Calculated properties

formula & space group & case & method & result \\
\hline
SrNi$_4$In & F$\bar{4}$3m, #216 & - & r²SCAN & μ_0M_s 0.10 T; Fermi-level spin polarization -41 % \\
Tl$_2$NiRh$_3$F$_{12}$ & R$\bar{3}$m, #166 & - & r2SCAN+U & electric field gradient V$_{zz}$ at Rh 4.80 ×10²¹ V/m²; EFG asymmetry (Rh) 0.02 \\
Ag$_2$CdSnTe$_4$ & I$\bar{4}$2m, #121 & +2% uniaxial strain along [001] & r²SCAN & V/N 34.1 Å3/atom \\
MgAuScSiS$_4$ & P$\bar{1}$, #2 & - & r2SCAN+rVV10 & V/N 20.3 Å3/atom \\